1. tetragonal Ca8Al (space group I4/mmm, #139): r2SCAN meta-GGA absorption cross section per particle volume (C_abs/V) for a small sphere immersed in water, 400 to 700 nm 57 μm²/μm³, absorption cross section per particle volume (C_abs/V) for a small sphere immersed in water, 700 to 1350 nm 5.8 μm²/μm³